First-principles data

formula & functional & interfacial separation [angstrom] \\
\hline
film of TiN (001) on ZrSiO₄ (100) & r2SCAN+rVV10 & 2.06 \\
film of V (110) on Y₂SiO₅ (001) & r2SCAN+rVV10 & 1.45 \\